Simulation summary

Q: What does MACE-MPA-0 (machine-learned potential) give for monoclinic Si₃CO₈ in C2?
A: The volume of the conventional unit cell is 296.0 Å³ and the number of atoms in the cell is 24.

Task: estimate the RPBE result for BeZnSeTe in P3m1.
Answer: conventional cell volume (Z = 1) 98.19 Å³

Task: estimate the HSE06 result for tetragonal Be₂SiON₂ in I4̄m2.
Answer: volume of the unit cell 93.48 Å³ and number of atoms in the cell 12

Q: What does GGA-PBEsol give for trigonal NbWGeC₃ in P3m1?
A: The cell volume V (Z = 1) is 76.98 Å³.

Q: What does r2SCAN+D3(BJ)-ATM give for Mo in Im-3m?
A: The volume of the unit cell (2 atoms) is 31.07 Å³.

Q: What does r2SCAN+U give for orthorhombic Rb₂MnO₃ in Cmcm?
A: The volume of the conventional unit cell (24 atoms) is 402.7 Å³.

Task: estimate the r2SCAN+U result for orthorhombic Co₂WCl₇ in Pmc2₁.
Answer: conventional cell volume 602.2 Å³ and number of formula units Z 2

Q: What does BLYP give for AgTlGeCl6 in P312?
A: The cell volume is 290.0 Å³ and the number of formula units Z is 1.

Task: estimate the PBE0 result for rhombohedral YCrF₆ in R3̄.
Answer: cell volume (hexagonal axes, Z = 3) 405.6 Å³ and volume per atom 16.90 Å³

Task: estimate the r2SCAN+rVV10 result for BaCaS2 in P63/mmc.
Answer: unit cell volume 217.1 Å³, number of formula units Z 2 and volume per atom 27.14 Å³

Task: estimate the HSE06 result for orthorhombic Cu₄CdHgCl₈ in Amm2.
Answer: unit-cell volume 695.1 Å³, number of formula units Z 2 and volume per atom 24.83 Å³

Q: What does GGA-PBEsol give for tetragonal ZnP₂ in I4₁22?
A: The unit cell volume is 216.2 Å³ and the number of formula units Z is 4.

Task: estimate the r²SCAN result for rhombohedral SrLa₂Si₂O₈ in R3̄m.
Answer: cell volume V (hexagonal axes) 500.8 Å³ and number of formula units Z 3

Task: estimate the r²SCAN result for tetragonal Sc₂TiGaC in P4/mmm.
Answer: conventional cell volume (Z = 1) 82.61 Å³ and volume per atom 16.52 Å³

Task: estimate the HSE06 result for tetragonal AuGaTe₂ in I4̄2d.
Answer: volume of the conventional unit cell (Z = 4) 480.0 Å³

Task: estimate the r²SCAN result for monoclinic TlBSe₃ in Cc.
Answer: unit cell volume 503.0 Å³ and number of formula units Z 4

Q: What does RPBE+D3 give for wurtzite AlP in P6₃mc?
A: The unit cell volume is 82.31 Å³, the number of atoms in the cell is 4 and the volume per atom is 20.58 Å³.

Task: estimate the r2SCAN+rVV10 result for tetragonal TiNi₄ in I4/m.
Answer: cell volume V (10 atoms) 111.8 Å³

Q: What does r²SCAN give for rhombohedral MoSbF₆ in R3̄ (remark: doubtful: two programs disagree under PBEsol)?
A: The unit cell volume (hexagonal axes) is 378.8 Å³, the number of atoms in the cell is 24 and the volume per atom is 15.78 Å³.

Task: estimate the r2SCAN+rVV10 result for GeSbAsO6 in P312.
Answer: volume of the unit cell 102.4 Å³, number of formula units Z 1 and volume per atom 11.38 Å³

Q: What does r²SCAN give for monoclinic Zn₃MnVN₄ in C2?
A: The conventional cell volume (Z = 16) is 1715 Å³.

Q: What does HSE06 give for monoclinic TiCr₅ in C2/m?
A: The unit-cell volume is 141.9 Å³ and the number of formula units Z is 2.

Task: estimate the r²SCAN result for monoclinic Pt₃SeS₂ in C2/c.
Answer: unit cell volume 471.6 Å³, number of formula units Z 4 and volume per atom 19.65 Å³

Q: What does MACE-MPA-0 (machine-learned potential) give for Bi2TiAlO6 in P4/mmm?
A: The cell volume is 117.6 Å³ and the number of atoms in the cell is 10.

Q: What does r2SCAN+rVV10 give for tetragonal Tl₄BaV₂O₈ in P4₂/mnm?
A: The cell volume (Z = 2) is 572.4 Å³ and the volume per atom is 19.08 Å³.

Task: estimate the OFR2 result for Rh2Ge in P-62m.
Answer: unit cell volume 128.1 Å³ and number of atoms in the cell 9

Task: estimate the SevenNet-0+D3(BJ) (machine-learned potential) result for rhombohedral CSe₂ in R3̄m.
Answer: volume of the conventional unit cell (hexagonal axes) 279.3 Å³ and number of atoms in the cell 9

Q: What does r²SCAN give for CaCoCrVSe6 in P1?
A: The conventional cell volume is 1497 Å³ and the number of formula units Z is 7.

Task: estimate the LDA result for Sn3S5Se in P3m1.
Answer: cell volume 197.5 Å³ and number of atoms in the cell 9

Q: What does r2SCANh give for monoclinic Mg₅Zn₂₁Ga₂Se₂₈ in Cm?
A: The unit cell volume is 2630 Å³ and the number of formula units Z is 2.

Q: What does r²SCAN give for orthorhombic PdPtAl in Pnma?
A: The cell volume V (12 atoms) is 173.4 Å³.

Task: estimate the r²SCAN result for Er2Re2BeSi3 in Cmcm.
Answer: unit cell volume 521.3 Å³ and number of formula units Z 4